monoclinic CsBaSb4 [Pm, no. 6] | PET-OMat-S (machine-learned potential) | unit cell volume: 248.6 Å³ | number of atoms in the cell: 6
tetragonal LaOBr [P4/nmm, no. 129] | DFT (r2SCAN) | unit cell volume (6 atoms): 131.0 Å³
Zr5F16 [P4/nnc] | hybrid DFT (HSE06) | conventional cell volume (Z = 2): 492.2 Å³ | volume per atom: 11.72 Å³
orthorhombic Sc8In2AlGa [Imm2, no. 44] | DFT (r2SCAN) | cell volume: 526.8 Å³ | number of formula units Z: 2
triclinic La3Mo2O10 [P1, no. 1] | r²SCAN+U | volume of the unit cell (Z = 1): 215.4 Å³
CuAu-type CuInTe2 | DFT (PBE) | unit cell volume: 125.5 Å³ | number of formula units Z: 1
orthorhombic Nb3W13 [Amm2, no. 38] | DFT (PBEsol) | unit cell volume (Z = 2): 511.4 Å³ | volume per atom: 15.98 Å³
orthorhombic MoNAs [Cmc21, no. 36] | r²SCAN+rVV10 | unit-cell volume (12 atoms): 149.7 Å³
NbSiC2 [R3m] | PET-OMAD-S (machine-learned potential) | cell volume V (hexagonal axes): 146.0 Å³ | number of atoms in the cell: 12
C8H8O2S2 [P-1] | HSE06+D3 | unit-cell volume: 211.9 Å³ | number of formula units Z: 1
tetragonal LaY2Sn [P4/mmm, no. 123] | DFT (r2SCAN) | volume of the unit cell: 124.1 Å³ | number of atoms in the cell: 4
rhombohedral ZnGeAs2 [R3m, no. 160] | PET-OMat-S (machine-learned potential) | cell volume (hexagonal axes): 285.2 Å³ | number of formula units Z: 3 | volume per atom: 23.77 Å³
Y4MgRuZn2 [R-3m] | DFT (r2SCAN) | unit cell volume (hexagonal axes, Z = 3): 547.7 Å³
monoclinic In3GaSnSb2Te [Cm, no. 8] | r²SCAN+rVV10 | unit cell volume (16 atoms): 537.3 Å³
monoclinic Pd2GaAl2 [C2/m, no. 12] | PET-OMat-S (machine-learned potential) | cell volume V (Z = 2): 164.6 Å³
orthorhombic MnFeCo3Ni3 [Cccm, no. 66] | MEAM (force field) | cell volume V (32 atoms): 359.9 Å³